{"compound": "SnY6As2Te3", "space_group": "C2/m", "method": "r2SCAN+rVV10", "band centre from the Fermi level (filled shells, As 4s) [eV]": -11.36, "electrons per atom (filled shells, As 4p)": 4.0, "band centre from the Fermi level (filled shells, As 4p) [eV]": -3.29, "electrons per atom (filled shells, Te 5s)": 1.6, "band centre from the Fermi level (filled shells, Te 5s) [eV]": -12.47, "electrons per atom (filled shells, Te 5p)": 4.6}
{"compound": "yttrium manganese gallium carbide Y2Mn4Ga3C3", "space_group": "C2", "method": "r²SCAN", "band centre from the Fermi level (filled shells, Ga 4p) [eV]": -3.42, "electrons per atom (filled shells, C 2p)": 3.4, "band centre from the Fermi level (filled shells, C 2p) [eV]": -4.04}
{"compound": "lanthanum scandium telluride La6ScTe8", "space_group": "R-3", "method": "r2SCAN+rVV10", "band centre from the Fermi level (filled shells, Te 5s) [eV]": -12.06, "electrons per atom (filled shells, Te 5p)": 4.4, "band centre from the Fermi level (filled shells, Te 5p) [eV]": -3.76}
{"compound": "Sc4AuGaC2", "space_group": "P-6m2", "method": "r²SCAN", "band centre from the Fermi level (filled shells, Ga 4p) [eV]": -1.56, "electrons per atom (filled shells, C 2p)": 3.5, "band centre from the Fermi level (filled shells, C 2p) [eV]": -2.24}
{"compound": "InV2Cl6", "space_group": "P-31m", "method": "r2SCAN+U+rVV10", "band centre from the Fermi level (filled shells, Cl 3p) [eV]": -4.13}
{"compound": "Ba3LaS4", "space_group": "P2/c", "method": "r2SCAN+rVV10", "band centre from the Fermi level (filled shells, S 3p) [eV]": -3.93}
{"compound": "lanthanum titanium telluride LaTiTe3", "space_group": "C2/m", "method": "r2SCAN+rVV10", "band centre from the Fermi level (filled shells, Te 5s) [eV]": -11.00, "electrons per atom (filled shells, Te 5p)": 4.5, "band centre from the Fermi level (filled shells, Te 5p) [eV]": -2.63}
{"compound": "silver bismuth tin selenide AgBi2SnSe5", "space_group": "Cmc21", "method": "r2SCAN+rVV10", "band centre from the Fermi level (filled shells, Sn 5s) [eV]": -6.64, "electrons per atom (filled shells, Sn 5p)": 2.0, "electrons per atom (filled shells, Se 4p)": 4.5, "band centre from the Fermi level (filled shells, Se 4p) [eV]": -2.93}
{"compound": "Ba-Al-Bi compound BaAlBi2", "space_group": "Cmcm", "method": "r2SCAN+rVV10", "band centre from the Fermi level (filled shells, Bi 6p) [eV]": -2.58}
{"compound": "La6P2TeS3", "space_group": "C2/m", "method": "r2SCAN+rVV10", "band centre from the Fermi level (filled shells, Te 5s) [eV]": -12.09, "electrons per atom (filled shells, Te 5p)": 4.3, "band centre from the Fermi level (filled shells, Te 5p) [eV]": -3.84, "electrons per atom (filled shells, S 3p)": 4.5, "band centre from the Fermi level (filled shells, S 3p) [eV]": -4.52}
{"compound": "In3SbS2", "space_group": "Pmn21", "method": "r2SCAN+rVV10", "band centre from the Fermi level (filled shells, Sb 5p) [eV]": -3.22, "electrons per atom (filled shells, S 3p)": 4.6, "band centre from the Fermi level (filled shells, S 3p) [eV]": -3.84}
{"compound": "neodymium gold arsenide NdAuAs2", "space_group": "Pnma", "method": "r²SCAN", "band centre from the Fermi level (filled shells, As 4p) [eV]": -3.04}
{"compound": "SnZr2GeTe2", "space_group": "P-4m2", "method": "r²SCAN", "band centre from the Fermi level (filled shells, Te 5p) [eV]": -3.91}
{"compound": "sodium copper plutonium selenide Na2Cu2PuSe4", "space_group": "C2/m", "method": "r²SCAN", "band centre from the Fermi level (filled shells, Se 4p) [eV]": -2.97}
{"compound": "Ag2BiSbSe4", "space_group": "I-4m2", "method": "r²SCAN", "band centre from the Fermi level (filled shells, Sb 5s) [eV]": -9.02, "electrons per atom (filled shells, Sb 5p)": 2.5, "electrons per atom (filled shells, Se 4p)": 4.6, "band centre from the Fermi level (filled shells, Se 4p) [eV]": -3.21}
{"compound": "bismuth copper selenide BiCu3Se4", "space_group": "Pmn21", "method": "r²SCAN", "band centre from the Fermi level (filled shells, Se 4p) [eV]": -3.37}